First-principles data

At the r2SCAN+U+rVV10 level, triclinic thallium gallium titanium chloride (Tl2GaTiCl6) (P-1, #2) shows an electron DOS effective mass of 1.7 m0, a 300 K effective density of conduction-band states N_C of 5.5e+19 per cm³, an energy distance to the next-lowest conduction band with the same spin orientation of 0.03 eV, a separation between E_c↑ and E_c↓ of 0.64 eV, an effective mass (holes) of 4.1 m0 and a m*_DOS,h of 3.6 m0.